Calculated properties

RbTl3U2Te6 (C2/m, monoclinic) by r²SCAN+rVV10 => mean Bader atomic volume of rubidium 28.0 Å³, mean Bader atomic volume of thallium 33.8 Å³, mean Bader atomic volume of uranium 23.6 Å³, mean Bader atomic volume of tellurium 44.7 Å³
V2CrAl (P4/mmm) by DFT-r2SCAN => mean Bader atomic volume of vanadium 12.8 Å³, mean Bader atomic volume of chromium 14.4 Å³, mean Bader atomic volume of aluminum 15.2 Å³
HfZrMn4 (P63mc, hexagonal) by DFT-r2SCAN => mean Bader atomic volume of hafnium 16.4 Å³, mean Bader atomic volume of zirconium 15.6 Å³, mean Bader atomic volume of manganese 16.3 Å³
LaCePd6 (P4/mmm, tetragonal) by DFT-r2SCAN => mean Bader atomic volume of lanthanum 18.2 Å³, mean Bader atomic volume of cerium 17.0 Å³, mean Bader atomic volume of palladium 18.3 Å³
CuAu8In2 (Immm, orthorhombic) by DFT-r2SCAN => mean Bader atomic volume of copper 11.5 Å³, mean Bader atomic volume of gold 19.6 Å³, mean Bader atomic volume of indium 17.4 Å³
C6H6N2O2S (P21/c, monoclinic) by r²SCAN+rVV10 => mean Bader atomic volume of carbon 8.6 Å³, mean Bader atomic volume of hydrogen 4.9 Å³, mean Bader atomic volume of oxygen 17.6 Å³, mean Bader atomic volume of nitrogen 14.6 Å³, mean Bader atomic volume of sulfur 24.1 Å³
Ti6Ga2C (Fm-3m) by DFT-r2SCAN => mean Bader atomic volume of titanium 12.5 Å³, mean Bader atomic volume of gallium 24.2 Å³, mean Bader atomic volume of carbon 13.2 Å³
Sr2ZnIn (P4/mmm, tetragonal) by DFT-r2SCAN => mean Bader atomic volume of strontium 22.1 Å³, mean Bader atomic volume of zinc 37.0 Å³, mean Bader atomic volume of indium 45.6 Å³